niobium(IV) sulfide [R-3m] was studied in HSE06+D3(BJ), where its cell volume (hexagonal axes, Z = 3) equals 165.3 Å³.